Calculated properties

At the r2SCAN+U level, Ba₂LaCu₃O₆ [P4/mmm, No. 123] shows a per-atom electron population of the occupied Cu(3d) states of 9.4, a DOS-weighted average of E − E_VBM over occupied Cu 3d states of -3.48 eV, a per-atom electron population of the occupied O(2p) states of 5.1 and a DOS-weighted average of E − E_VBM over occupied O 2p states of -2.50 eV.
At the r2SCAN level, LaIr₂Al₅ [Immm, No. 71] shows a per-atom electron population of the occupied La(5d) states of 2.1, a band center ε_5d − E_F of occupied La states of -2.40 eV, a per-atom electron population of the occupied La(4f) states of 0.2, a band center ε_4f − E_F of occupied La states of -1.54 eV, a per-atom electron population of the occupied Ir(5d) states of 8.2 and a band center ε_5d − E_F of occupied Ir states of -3.25 eV.